Computed values

According to r²SCAN, Co2RuIr intermetallic [I-4m2, #119] has a Co-projected spin moment magnitude from a calculation with spin-orbit coupling of 1.85 μ_B, a Ru-projected spin moment magnitude from a calculation with spin-orbit coupling of 0.49 μ_B and a spin contribution to the total magnetic moment with SOC of 4.09 μB per formula unit.
At the r²SCAN+U level, the lithium lead manganese oxide Li4PbMnO6 [C2, #5] shows a Mn-projected spin moment magnitude from a calculation with spin-orbit coupling of 2.66 μ_B.
According to r²SCAN+rVV10, the rubidium calcium uranium sulfide Rb3Ca2US6 [C2/m, #12] has a U-projected spin moment magnitude from a calculation with spin-orbit coupling of 1.10 μ_B and a spin contribution to the total magnetic moment with SOC of 0.93 μB per formula unit.
At the r²SCAN level, the copper mercury chromium sulfide CuHgCr4S8 [F-43m, #216] shows a Cu-projected spin moment magnitude from a calculation with spin-orbit coupling of 0.19 μ_B, a Cr-projected spin moment magnitude from a calculation with spin-orbit coupling of 2.74 μ_B and a spin contribution to the total magnetic moment with SOC of 11.07 μB per formula unit.